r2SCAN gives Ta2Ni3Rh3 (Pmmm) a plasma frequency of 3.26 eV, a rms Fermi velocity of 3.36 ×10⁵ m/s, a resistivity times mean free path of 19.2 ×10⁻¹⁶ Ω m², a lowest plasma frequency of 2.79 eV, a highest plasma frequency of 3.63 eV and a resistivity times mean free path along best axis of 14.0 ×10⁻¹⁶ Ω m².
r²SCAN+rVV10 gives La2GaTe (P4/mmm) a plasma frequency of 3.17 eV, a rms Fermi velocity of 4.09 ×10⁵ m/s, a resistivity times mean free path of 21.0 ×10⁻¹⁶ Ω m², a lowest plasma frequency of 2.93 eV, a highest plasma frequency of 3.61 eV and a resistivity times mean free path along best axis of 17.7 ×10⁻¹⁶ Ω m².
r2SCAN gives dhcp Y (P63/mmc) a plasma frequency of 2.38 eV, a rms Fermi velocity of 2.33 ×10⁵ m/s, a resistivity times mean free path of 21.5 ×10⁻¹⁶ Ω m², a lowest plasma frequency of 1.79 eV, a highest plasma frequency of 2.63 eV and a resistivity times mean free path along best axis of 18.3 ×10⁻¹⁶ Ω m².
r2SCAN gives Pd5Cu2Ag5 (C2/m) a plasma frequency of 5.74 eV, a rms Fermi velocity of 7.80 ×10⁵ m/s, a resistivity times mean free path of 12.2 ×10⁻¹⁶ Ω m², a lowest plasma frequency of 5.49 eV, a highest plasma frequency of 6.01 eV and a resistivity times mean free path along best axis of 11.4 ×10⁻¹⁶ Ω m².
r2SCAN predicts that Nb3Mo2Ru (Cmmm) has a plasma frequency of 5.20 eV, a rms Fermi velocity of 5.32 ×10⁵ m/s, a resistivity times mean free path of 10.9 ×10⁻¹⁶ Ω m², a lowest plasma frequency of 5.11 eV, a highest plasma frequency of 5.34 eV and a resistivity times mean free path along best axis of 10.6 ×10⁻¹⁶ Ω m².
r2SCAN predicts that PdSe (P4_2/m) has a plasma frequency of 0.52 eV, a rms Fermi velocity of 2.07 ×10⁵ m/s, a resistivity times mean free path of 458 ×10⁻¹⁶ Ω m², a lowest plasma frequency of 0.51 eV, a highest plasma frequency of 0.53 eV and a resistivity times mean free path along best axis of 412 ×10⁻¹⁶ Ω m².
r2SCAN gives TlSc3N2 (P63/mmc) a plasma frequency of 4.14 eV, a rms Fermi velocity of 5.68 ×10⁵ m/s, a resistivity times mean free path of 17.1 ×10⁻¹⁶ Ω m², a lowest plasma frequency of 1.03 eV, a highest plasma frequency of 5.02 eV and a resistivity times mean free path along best axis of 11.7 ×10⁻¹⁶ Ω m².
r2SCAN predicts that TlAg2CaF8 (P2/m) has a plasma frequency of 0.58 eV, a rms Fermi velocity of 0.79 ×10⁵ m/s, a resistivity times mean free path of 128 ×10⁻¹⁶ Ω m², a lowest plasma frequency of 0.28 eV, a highest plasma frequency of 0.90 eV and a resistivity times mean free path along best axis of 57.1 ×10⁻¹⁶ Ω m².
r²SCAN+rVV10 predicts that CeP (Fm-3m) has a plasma frequency of 1.97 eV, a rms Fermi velocity of 1.61 ×10⁵ m/s, a resistivity times mean free path of 39.3 ×10⁻¹⁶ Ω m² and a spin polarisation of current of -59 %.
r2SCAN gives BaPt2Cu3 (P6/mmm) a plasma frequency of 4.70 eV, a rms Fermi velocity of 7.69 ×10⁵ m/s, a resistivity times mean free path of 17.7 ×10⁻¹⁶ Ω m², a lowest plasma frequency of 4.20 eV, a highest plasma frequency of 5.56 eV and a resistivity times mean free path along best axis of 13.5 ×10⁻¹⁶ Ω m².
r2SCAN predicts that Nb4CoAs (P4/mcc) has a plasma frequency of 1.88 eV, a rms Fermi velocity of 2.19 ×10⁵ m/s, a resistivity times mean free path of 33.5 ×10⁻¹⁶ Ω m², a lowest plasma frequency of 1.84 eV, a highest plasma frequency of 1.96 eV and a resistivity times mean free path along best axis of 31.9 ×10⁻¹⁶ Ω m².
r2SCAN predicts that VPd5 (Cmmm) has a plasma frequency of 3.86 eV, a rms Fermi velocity of 2.81 ×10⁵ m/s, a resistivity times mean free path of 10.3 ×10⁻¹⁶ Ω m², a lowest plasma frequency of 2.69 eV, a highest plasma frequency of 4.38 eV and a resistivity times mean free path along best axis of 7.82 ×10⁻¹⁶ Ω m².
r2SCAN gives Nb2RuAl3 (P6_3/mmc) a plasma frequency of 3.37 eV, a rms Fermi velocity of 3.28 ×10⁵ m/s, a resistivity times mean free path of 15.5 ×10⁻¹⁶ Ω m², a lowest plasma frequency of 3.22 eV, a highest plasma frequency of 3.65 eV and a resistivity times mean free path along best axis of 14.6 ×10⁻¹⁶ Ω m².
r2SCAN predicts that MnNi2Ir (P4/mmm) has a plasma frequency of 5.37 eV, a rms Fermi velocity of 3.88 ×10⁵ m/s, a resistivity times mean free path of 7.48 ×10⁻¹⁶ Ω m², a lowest plasma frequency of 5.17 eV, a highest plasma frequency of 5.75 eV and a resistivity times mean free path along best axis of 6.59 ×10⁻¹⁶ Ω m².
r2SCAN gives Cr3MnRh4 (I4/mmm) a plasma frequency of 4.89 eV, a rms Fermi velocity of 3.51 ×10⁵ m/s, a resistivity times mean free path of 8.06 ×10⁻¹⁶ Ω m², a lowest plasma frequency of 4.25 eV, a highest plasma frequency of 5.17 eV and a resistivity times mean free path along best axis of 7.25 ×10⁻¹⁶ Ω m².
r2SCAN predicts that Hf3PtCu2Zn3 (P-62m) has a plasma frequency of 3.46 eV, a rms Fermi velocity of 3.40 ×10⁵ m/s, a resistivity times mean free path of 14.8 ×10⁻¹⁶ Ω m², a lowest plasma frequency of 2.18 eV, a highest plasma frequency of 5.14 eV and a resistivity times mean free path along best axis of 6.76 ×10⁻¹⁶ Ω m².
r2SCAN predicts that ZrTaNb4 (C2/m) has a plasma frequency of 6.10 eV, a rms Fermi velocity of 4.12 ×10⁵ m/s, a resistivity times mean free path of 5.86 ×10⁻¹⁶ Ω m², a lowest plasma frequency of 5.17 eV, a highest plasma frequency of 6.81 eV and a resistivity times mean free path along best axis of 4.64 ×10⁻¹⁶ Ω m².
r2SCAN predicts that LaMo6Se4S4 (P1) has a plasma frequency of 1.11 eV, a rms Fermi velocity of 1.27 ×10⁵ m/s, a resistivity times mean free path of 54.5 ×10⁻¹⁶ Ω m², a lowest plasma frequency of 0.80 eV, a highest plasma frequency of 1.51 eV and a resistivity times mean free path along best axis of 30.8 ×10⁻¹⁶ Ω m².
r2SCAN gives VMn5Si2 (R-3m) a plasma frequency of 2.44 eV, a rms Fermi velocity of 2.42 ×10⁵ m/s, a resistivity times mean free path of 21.2 ×10⁻¹⁶ Ω m², a lowest plasma frequency of 2.27 eV, a highest plasma frequency of 2.52 eV and a resistivity times mean free path along best axis of 19.4 ×10⁻¹⁶ Ω m².
r²SCAN+rVV10 gives Y6MgSe8 (Fm-3m) a plasma frequency of 4.49 eV, a rms Fermi velocity of 8.76 ×10⁵ m/s and a resistivity times mean free path of 21.7 ×10⁻¹⁶ Ω m².
r2SCAN predicts that Ba2NiRh3Sn4 (P-4m2) has a plasma frequency of 3.81 eV, a rms Fermi velocity of 4.17 ×10⁵ m/s, a resistivity times mean free path of 15.0 ×10⁻¹⁶ Ω m², a lowest plasma frequency of 1.95 eV, a highest plasma frequency of 4.46 eV and a resistivity times mean free path along best axis of 10.9 ×10⁻¹⁶ Ω m².
r2SCAN predicts that Sc6Rh5Ag (Immm) has a plasma frequency of 4.23 eV, a rms Fermi velocity of 4.83 ×10⁵ m/s, a resistivity times mean free path of 14.2 ×10⁻¹⁶ Ω m², a lowest plasma frequency of 3.30 eV, a highest plasma frequency of 4.66 eV and a resistivity times mean free path along best axis of 12.4 ×10⁻¹⁶ Ω m².
r2SCAN predicts that Co3Ni2Ga3 (Pm) has a plasma frequency of 5.45 eV, a rms Fermi velocity of 5.45 ×10⁵ m/s, a resistivity times mean free path of 11.3 ×10⁻¹⁶ Ω m², a lowest plasma frequency of 5.02 eV, a highest plasma frequency of 5.77 eV and a resistivity times mean free path along best axis of 9.79 ×10⁻¹⁶ Ω m².
r2SCAN gives TaCo6Ga5 (Cmmm) a plasma frequency of 3.65 eV, a rms Fermi velocity of 4.58 ×10⁵ m/s, a resistivity times mean free path of 17.6 ×10⁻¹⁶ Ω m², a lowest plasma frequency of 1.80 eV, a highest plasma frequency of 4.65 eV and a resistivity times mean free path along best axis of 10.9 ×10⁻¹⁶ Ω m².